Cd3Zn4O7 in Cm, neutral Cd vacancy (site 1 of 3), 28-atom cell by AM05 (remark: doubtful: the moment doesn't fit the electron count, so bands are partly filled on this k-mesh) -> net magnetic moment of the simulation cell (spin only) 1.838 μ_B, largest single-site spin moment (m_max) 0.324 μ_B
tetragonal chromium palladium telluride (CrPd14Te) in P4/mmm, neutral Pd-site vacancy (VPd) (site 4 of 5), 32 atoms/cell by HISS (remark: doubtful) -> net magnetic moment of the simulation cell (spin only) 3.607 μ_B
tetragonal tin disulfide in I41/amd, Fe atom occupying a Sn lattice site (FeSn), 1 in every 8 substituted by AM05+U+SOC -> net magnetic moment of the simulation cell (spin only) 1.999 μ_B, largest single-site spin moment (m_max) 2.430 μ_B, maximum absolute local orbital moment 0.033 μ_B
hexagonal CrMo2CN2 in P-6m2, P atom occupying a N lattice site (PN), 1 in every 8 substituted by HISS -> net magnetic moment of the simulation cell (spin only) 8.859 μ_B, largest single-site spin moment (m_max) 2.578 μ_B
orthorhombic strontium orthostannate in Pbam, neutral Sn-site vacancy (VSn), 28 atoms/cell by r2SCAN meta-GGA (remark: doubtful) -> net magnetic moment of the simulation cell (spin only) 0.000 μ_B
CrAlF6 in R-3, neutral Cu interstitial, 32-atom cell by DFT (PBEsol) -> net magnetic moment of the simulation cell (spin only) 13 μ_B, largest single-site spin moment (m_max) 2.698 μ_B
trigonal Mg3Cd3Se4Te2 in P3m1, P atom occupying a Se lattice site (PSe) (site 1 of 4), 1 in every 16 substituted by r2SCAN meta-GGA (remark: doubtful: the moment doesn't fit the electron count, so bands are partly filled on this k-mesh) -> net magnetic moment of the simulation cell (spin only) 0.555 μ_B, largest single-site spin moment (m_max) 0.066 μ_B
tetragonal copper cobalt tin selenide in I-42m, vanadium atom occupying a Sn lattice site, 1 in every 4 substituted by DFT-LDA (remark: doubtful: the moment doesn't fit the electron count, so bands are partly filled on this k-mesh) -> net magnetic moment of the simulation cell (spin only) 0.699 μ_B, largest single-site spin moment (m_max) 1.483 μ_B
orthorhombic ordered Ga0.25Al0.75P0.5As0.5 in Amm2, neutral P antisite on the Ga site (PGa), 32 atoms/cell by r2SCAN meta-GGA -> net magnetic moment of the simulation cell (spin only) 0.002 μ_B, largest single-site spin moment (m_max) 0.000 μ_B
monoclinic SrVSi2O7 in P21/m, Nb atom occupying a vanadium lattice site (Nb(V)), 1 in every 4 substituted by LDA+U (remark: doubtful: the run may have ended in a false, metastable or unconverged electronic or spin state) -> net magnetic moment of the simulation cell (spin only) 2 μ_B
double perovskite Sr2AlTaO6 in Fm-3m, Lu substituting for Ta, 1 in 4 by r2SCAN meta-GGA -> net magnetic moment of the simulation cell (spin only) 2 μ_B, largest single-site spin moment (m_max) 0.162 μ_B
orthorhombic titanium iron platinum antimonide (Ti2FePtSb2) in Fdd2, Si atom occupying a Sb lattice site (SiSb), 1 in every 8 substituted by r2SCAN meta-GGA -> net magnetic moment of the simulation cell (spin only) 1 μ_B, largest single-site spin moment (m_max) 1.545 μ_B
tetragonal lanthanum vanadium platinum silicide (La2VPt3Si4) in P-4m2, Zn atom occupying a Si lattice site (Zn(Si)) (site 2 of 3), 1 in every 16 substituted by HSE06 hybrid DFT (remark: doubtful) -> net magnetic moment of the simulation cell (spin only) 10.51 μ_B
trigonal hafnium zirconium tin selenide (HfZr2SnSe8) in P-3m1, vanadium atom occupying a Sn lattice site, 1 in every 4 substituted by DFT-LDA -> net magnetic moment of the simulation cell (spin only) 0.913 μ_B, largest single-site spin moment (m_max) 0.799 μ_B
cubic barium osmium hydride (Ba2OsH6) in Fm-3m, neutral Os-site vacancy (VOs), 36 atoms/cell by TASK -> net magnetic moment of the simulation cell (spin only) 2 μ_B, largest single-site spin moment (m_max) 0.651 μ_B
monoclinic calcium magnesium sulfide (Ca5MgS6) in C2/m, In atom occupying a Ca lattice site (InCa) (site 1 of 3), In doping level: 20% by DFT-LDA (remark: doubtful) -> net magnetic moment of the simulation cell (spin only) 0.000 μ_B, largest single-site spin moment (m_max) 0.000 μ_B
FeCuO3 in R-3, neutral O vacancy, 40-atom cell by DFT (PBEsol) (remark: not the ground state; doubtful: the moment doesn't fit the electron count, so bands are partly filled on this k-mesh) -> net magnetic moment of the simulation cell (spin only) 21.75 μ_B, largest single-site spin moment (m_max) 2.065 μ_B
orthorhombic calcium indium chloride (CaInCl3) in Cmcm, Hg atom occupying an In lattice site (HgIn), 1 in every 6 substituted by DFT-LDA -> net magnetic moment of the simulation cell (spin only) 1 μ_B, largest single-site spin moment (m_max) 0.617 μ_B
Na2LaO6I in R-3, Ba substituting for La, 1 in 7 by HSE06+SOC -> net magnetic moment of the simulation cell (spin only) 0.967 μ_B, largest single-site spin moment (m_max) 0.047 μ_B
zinc-blende CdS in F-43m, Ir substituting for Cd, 1 in 16 by r2SCAN-L -> net magnetic moment of the simulation cell (spin only) 3 μ_B, largest single-site spin moment (m_max) 1.788 μ_B
tetragonal ordered RbCl0.75Br0.25 in I4/mmm, S atom occupying a Cl lattice site (SCl) (site 1 of 2), 1 in every 15 substituted by MS1 -> net magnetic moment of the simulation cell (spin only) 1 μ_B